{"formula": "KTbTe4", "sg": "#125", "xc": "DFT (r2SCAN)", "cell volume (12 atoms) [Å³]": 414.1, "volume per atom [Å³]": 34.51}
{"formula": "AgAl2Te4", "sg": "#111", "xc": "DFT-PBEsol", "cell volume [Å³]": 213.6, "number of formula units Z": 1, "volume per atom [Å³]": 30.52}
{"formula": "antiperovskite Mg3NBi", "xc": "DFT-PBEsol", "cell volume [Å³]": 84.61, "number of atoms in the cell": 5}
{"formula": "Sn2ScTaO6", "sg": "#25", "xc": "r2SCAN+rVV10", "cell volume (Z = 1) [Å³]": 136.2}
{"formula": "Y3GaN2", "sg": "P63/mmc", "xc": "DFT (r2SCAN)", "cell volume (12 atoms) [Å³]": 216.5}
{"formula": "YAg3PdO4", "sg": "#2", "xc": "DFT (r2SCAN)", "cell volume [Å³]": 269.5, "number of formula units Z": 2}
{"formula": "rock-salt barium telluride", "sg": "#225", "xc": "DFT-PBEsol", "cell volume [Å³]": 336.2, "number of formula units Z": 4, "volume per atom [Å³]": 42.03}
{"formula": "Sr3PbTe4", "sg": "#123", "xc": "r2SCAN+rVV10", "cell volume (Z = 1) [Å³]": 291.0}
{"formula": "C3H6N8", "sg": "#2", "xc": "r2SCAN+D3(BJ)", "cell volume [Å³]": 283.1, "number of atoms in the cell": 34}
{"formula": "TlBiS2 (thallium bismuth sulfide)", "sg": "#160", "xc": "DFT (LDA)", "cell volume (hexagonal axes, Z = 3) [Å³]": 304.9, "volume per atom [Å³]": 25.41}
{"formula": "HgPbSe", "sg": "#129", "xc": "PET-OMat-S (machine-learned potential)", "cell volume [Å³]": 186.6, "number of formula units Z": 2}
{"formula": "TiNb5Ir2", "sg": "#115", "xc": "SevenNet-l3i5 (machine-learned potential)", "cell volume [Å³]": 137.4, "number of atoms in the cell": 8, "volume per atom [Å³]": 17.18}
{"formula": "ZrTi2N3", "sg": "#164", "xc": "PET-OMat-S (machine-learned potential)", "cell volume [Å³]": 62.79, "number of atoms in the cell": 6}
{"formula": "Li2PdH4", "sg": "#139", "xc": "DFT-PBE", "cell volume [Å³]": 132.7, "number of atoms in the cell": 14}
{"formula": "SrMg2AuGa", "sg": "#107", "xc": "DFT (r2SCAN)", "cell volume [Å³]": 239.0, "number of formula units Z": 2}
{"formula": "Na2CuTlF6", "sg": "#225", "xc": "DFT (r2SCAN)", "cell volume (Z = 4) [Å³]": 619.9}
{"formula": "CeCuHf2N4", "sg": "#63", "xc": "MACE-MPA-0 (machine-learned potential)", "cell volume [Å³]": 391.4, "number of atoms in the cell": 32}
{"formula": "Li2HgGeS3Se", "sg": "#8", "xc": "DFT (r2SCAN)", "cell volume (16 atoms) [Å³]": 355.6, "volume per atom [Å³]": 22.23}
{"formula": "NdAgCl4", "sg": "#88", "xc": "DFT (r2SCAN)", "cell volume (24 atoms) [Å³]": 621.1}
{"formula": "MgPtCu2", "sg": "#123", "xc": "DFT (r2SCAN)", "cell volume (4 atoms) [Å³]": 54.18}
{"formula": "Lu3AuO6", "sg": "#2", "xc": "DFT-PBEsol", "cell volume [Å³]": 127.0, "number of formula units Z": 1}
{"formula": "ScZrFe4", "sg": "F-43m", "xc": "DFT (r2SCAN)", "cell volume [Å³]": 353.5, "number of formula units Z": 4}
{"formula": "WO3 (tungstic oxide)", "sg": "#167", "xc": "DFT (LDA)", "cell volume (hexagonal axes, Z = 6) [Å³]": 302.2}
{"formula": "ZrPdPtTl", "sg": "#216", "xc": "OFR2", "cell volume (Z = 4) [Å³]": 288.3, "volume per atom [Å³]": 18.02}
{"formula": "EuAl2Se2S2", "sg": "#66", "xc": "r2SCAN+rVV10", "cell volume [Å³]": 681.0, "number of formula units Z": 4}
{"formula": "LaY4Si2O12", "sg": "C2/m", "xc": "DFT-PBEsol", "cell volume (38 atoms) [Å³]": 471.1}
{"formula": "Sr2Rh3ZnSb4", "sg": "#115", "xc": "DFT (r2SCAN)", "cell volume (Z = 1) [Å³]": 225.9}
{"formula": "SrHgSn", "sg": "P63mc", "xc": "DFT (r2SCAN)", "cell volume [Å³]": 175.9, "number of formula units Z": 2, "volume per atom [Å³]": 29.31}
{"formula": "Zn2Au2Cr3O12", "sg": "#5", "xc": "DFT-PBE", "cell volume [Å³]": 814.3, "number of formula units Z": 2}
{"formula": "CaPd3V4O12", "sg": "R-3", "xc": "r2SCAN+U", "cell volume (hexagonal axes) [Å³]": 611.4, "number of formula units Z": 3}
{"formula": "Zn3CdCl8", "sg": "#166", "xc": "rev-vdW-DF2", "cell volume (hexagonal axes, 36 atoms) [Å³]": 796.9}
{"formula": "SiC7", "sg": "P-43m", "xc": "DFT-PBEsol", "cell volume [Å³]": 54.58, "number of atoms in the cell": 8}